Computed values

Crystal; Symmetry; Functional; Remark; Result
Zr2SSe3; P-3m1; GFN1-xTB (tight binding); doubtful: it relaxed to a cell whose proportions differ from the given one's by over 8%; "conventional cell volume 277.5 Å³; number of atoms in the cell 12"
rock-salt SnTe; Fm-3m; LDA; -; unit cell volume (Z = 4) 240.1 Å³
Li5Fe2N4; I222; PBE; -; "unit-cell volume 209.0 Å³; number of atoms in the cell 22"
LaPdP; P63/mmc; r2SCAN; -; unit cell volume (Z = 2) 126.6 Å³
strontium europium niobium oxide (SrEuNb2O6); #65; r2SCAN; -; "unit cell volume 260.8 Å³; number of atoms in the cell 20"
SnGeSi2O8; C2; PBE; -; "conventional cell volume 388.1 Å³; number of atoms in the cell 24; volume per atom 16.17 Å³"
RuIrAgCu intermetallic; #156; LDA; -; volume of the unit cell (4 atoms) 54.53 Å³
Hf2ZrGeO8; Cmmm; r2SCAN; -; "cell volume (Z = 2) 281.5 Å³; volume per atom 11.73 Å³"
magnesium mercury oxide (Mg3HgO4); #221; r2SCAN+rVV10; -; "cell volume 88.40 Å³; number of atoms in the cell 8"
La4B2N5; C2/m; PBE; -; "volume of the unit cell 334.8 Å³; number of formula units Z 2"
WNbRuNi intermetallic; #47; HISS; -; cell volume (4 atoms) 56.30 Å³
yttrium gallium silicide (Y2GaSi2); #127; r2SCAN+SOC; -; unit cell volume (Z = 2) 205.6 Å³
strontium iridium oxide (Sr2Ir3O8); #166; HSE06; -; unit cell volume (hexagonal axes, Z = 3) 547.6 Å³
CdAg6Al intermetallic; #123; PET-MAD-S 1.6 (machine-learned potential); -; "unit cell volume 139.3 Å³; number of formula units Z 1"
lanthanum tungsten boride (LaWB4); #65; r2SCAN+rVV10; -; "volume of the unit cell 277.0 Å³; number of formula units Z 4"
SbSiSe3; #148; HSE06+D3; -; volume of the unit cell (hexagonal axes, Z = 6) 744.6 Å³
GdNi9Al2; R-3m; PBE+U; -; cell volume (hexagonal axes, Z = 3) 461.9 Å³
MnRh intermetallic; #51; PET-OMat-S (machine-learned potential); -; unit cell volume (4 atoms) 49.23 Å³
samarium terbium yttrium nitride (SmTb2YN4); #10; r2SCAN; -; "conventional cell volume 121.4 Å³; number of formula units Z 1"
SrPt2Al2; P4/nmm; r2SCAN+rVV10; -; volume of the conventional unit cell (10 atoms) 195.3 Å³
TiTaNbRh; F-43m; r2SCAN; -; "volume of the unit cell 257.9 Å³; number of atoms in the cell 16"
mercury zinc selenide (HgZnSe2); #46; HSE06; -; "unit cell volume 838.6 Å³; number of formula units Z 8; volume per atom 26.21 Å³"
HfPt2Zn2 intermetallic; #70; r2SCAN; -; cell volume V (40 atoms) 656.4 Å³
SbGaO3; Pm-3m; HSE06; -; "conventional cell volume 55.55 Å³; number of atoms in the cell 5; volume per atom 11.11 Å³"
Mg16MoAl12; R3m; r2SCAN; -; "cell volume V (hexagonal axes) 1675 Å³; number of atoms in the cell 87"
Rb5AgO2Te; #123; PBEsol; -; "unit-cell volume 298.5 Å³; number of formula units Z 1"
scandium telluride (Sc2Te3); #71; PET-OMAD-S (machine-learned potential); -; unit-cell volume (Z = 2) 286.9 Å³
barium copper nickel fluoride (BaCuNiF6); #5; PBEsol; -; unit cell volume (18 atoms) 270.4 Å³
Ag15HgCd8Ge7BSe32; #1; HSEsol; -; conventional cell volume (64 atoms) 1629 Å³
scandium copper silicide (Sc3Cu4Si4); #71; PET-OMat-S (machine-learned potential); -; conventional cell volume (22 atoms) 332.2 Å³
Pd7PtIn2Al2 intermetallic; #6; r2SCAN+rVV10; -; cell volume (12 atoms) 183.8 Å³
zirconium titanium ruthenium nitride (Zr2Ti2Ru3N7); #160; PET-OMat-S (machine-learned potential); -; volume of the unit cell (hexagonal axes, 42 atoms) 435.9 Å³